First-principles data

- Si3GeTe4I4 [P1], -0.75% biaxial strain in the (010) plane: r2SCAN+D3(BJ) volume 35.5 Å³/atom
- tetragonal Au$_2$VNb [P4/mmm], -1.5% biaxial strain in the (110) plane: optPBE-vdW lowest optical phonon at the zone centre (negative if imaginary) 75.64 cm⁻¹
- orthorhombic MoTa$_2$O$_8$ [Cmm2]: MS2 hole mass (harmonic mean over directions) 2.382 m_e
- orthorhombic La$_3$CS$_2$ [Fddd]: r2SCAN meta-GGA states at the Fermi level 0.29 per eV per atom
- monoclinic Ga$_{24}$Zn$_{24}$PO$_{24}$N$_{23}$ [Cm]: r2SCAN meta-GGA volume 11.8 Å³/atom
- orthorhombic AlRh$_2$La$_2$ [Immm]: r2SCAN meta-GGA colour CIELAB (L*) 74, colour CIELAB (a*) 2, colour CIELAB (b*) -2, colour CIELAB (C*) 3
- orthorhombic GaAu$_4$Ag$_3$ [Immm]: r2SCAN meta-GGA formation energy -0.04 eV/atom
- tetragonal Ru$_2$CaGeAs [I4mm], on the lattice of SrRu2GeAs: r2SCAN meta-GGA density of states within about 0.2 eV of the Fermi level 0.526 states/eV per atom, Drude plasma energy (mean over directions) 3.746 eV, Drude plasma energy (in the basal plane) 3.512 eV, Drude plasma energy (along c) 4.175 eV, resistivity times mean free path, ρλ (mean over directions) 16.35 10⁻¹⁶ Ω m², resistivity times mean free path, ρλ (in the basal plane) 18.26 10⁻¹⁶ Ω m²
- triclinic ScK$_2$P$_2$S$_7$ [P$\bar{1}$]: r2SCAN+rVV10 shifted to the HSE06 gap refractive index at long wavelengths 2.17, electronic permittivity 4.71, refractive index at 589 nm 2.27, birefringence at long wavelengths 0.119, birefringence at 589 nm 0.141, Abbe number 15
- Pnnm CuSe2(010) on R-3 CaPtF6(01-12): r2SCAN+rVV10 (remark: this method failed a lab check: work of separation) work of separation 0.27 J/m²
- orthorhombic LaBaON [Pca2$_1$], at 300 K: r2SCAN meta-GGA lattice thermal conductivity 5.6 W/(m K), isotopically pure lattice thermal conductivity 5.7 W/(m K), lattice thermal conductivity in 100 nm grains 4.0 W/(m K), lattice thermal diffusivity 3.5 mm²/s, isochoric heat capacity 1.59 MJ/(m³ K), heat capacity weighted anharmonic linewidth percent of frequency 3.0
- monoclinic GaZnAgS$_3$ [Cm], self-trapped hole polaron: r2SCAN meta-GGA (remark: no self-trapped carrier was found) trapping energy 0.00 eV
- K2Zn3SiAs4 [C222], temperature: 300, grain: 50, mass of: K, mass: 4.0: Boltzmann equation in r2SCAN, with K's mass set to 4 share of the lattice thermal conductivity that is tunnelling between modes at 300 K by the Boltzmann equation in r2SCAN, with one element's mass changed 9.75 %, share of the heat-carrying phonons' scattering that is by four-phonon collisions at 300 K by the Boltzmann equation in r2SCAN, with one element's mass changed 9.0 %, free path beyond which half of the heat is carried at 300 K by the Boltzmann equation in r2SCAN, with one element's mass changed 15.0 nm, lattice thermal conductivity along a at 300 K by the Boltzmann equation in r2SCAN, with one element's mass changed 2.70 W/(m K), lattice thermal conductivity along b at 300 K by the Boltzmann equation in r2SCAN, with one element's mass changed 1.02 W/(m K), lattice thermal conductivity along c at 300 K by the Boltzmann equation in r2SCAN, with one element's mass changed 2.74 W/(m K)
- trigonal Sn$_2$AgCoSc$_2$ [P3m1]: r2SCAN meta-GGA field gradient Vzz (Co) 5.40 ×10²¹ V/m², field gradient's asymmetry (Co) 0.15, quadrupole coupling size (Co) 54.8 MHz, highest NQR line (Co) 11.7 MHz, field gradient Vzz (Ag) 1.62 ×10²¹ V/m², field gradient's asymmetry (Ag) 0.19
- tetragonal Ga$_2$CuHf [P4/mmm]: r2SCAN meta-GGA density 10.14 g/cm³, mean distance to the nearest neighbour 2.797 Å, lattice constant a 3.993 Å, lattice constant c 3.919 Å, mean distance from the Hf site to its 12 nearest neighbours 2.806 Å
- monoclinic Zn$_2$RuMg$_8$ [C2/m]: r2SCAN meta-GGA shear modulus 24.5 GPa, Young's modulus 62.7 GPa, Poisson ratio 0.28, density 3.37 g/cm³, hydrostatic bulk modulus 47.0 GPa, universal anisotropy index 1.9
- tetragonal UK$_2$GeO$_6$ [P4$_2$/m]: r2SCAN meta-GGA bulk over shear modulus 2.15, longitudinal sound speed 4.57 km/s, transverse sound speed 2.45 km/s, mean sound speed 2.74 km/s, Debye temperature 322 K, minimum lattice thermal conductivity 0.82 W/(m K)
- rhombohedral VY$_6$O$_{12}$ (21$\bar{3}$1) [R$\bar{3}$], outermost layer O, subsurface O and 2 O: r2SCAN meta-GGA surface energy 0.67 J/m2
- cubic Zr$_7$Mg [Fm$\bar{3}$m]: r2SCAN meta-GGA unscreened plasma energy of free electrons 3.92 eV, lowest plasmon 15.55 eV, plasmonic quality −ε1/ε2 at 633 nm 0.38, sunlight absorbed by an opaque piece 36 %, daylight through a 10 nm film 25 %, mean interband ε2 from 800 to 2500 nm 46
- orthorhombic Sn$_3$In$_8$Ba$_3$ [Immm]: r2SCAN meta-GGA colour CIELAB (L*) 84, colour CIELAB (a*) 0.00, colour CIELAB (b*) -1, colour CIELAB (C*) 1
- tetragonal W$_4$Nb$_5$ [I4/mmm], -1.5% biaxial strain in the (001) plane: LAK density of states within about 0.2 eV of the Fermi level 0.752 states/eV per atom
- tetragonal Ta$_5$Sr$_2$O$_9$ [P4/mmm]: r2SCAN meta-GGA wavelength (dip in reflectance) 550 nm, reflectance (dip in reflectance) 25 %
- orthorhombic ordered Cu$_2$CdSi$_{0.5}$Ge$_{0.5}$S$_4$ [Amm2], on the lattice of Cu4Zn2SiGeS8: MS1 calculated smallest direct gap 1.307 eV
- NbSi [Cmcm], (112) surface: r2SCAN meta-GGA work function 4.14 eV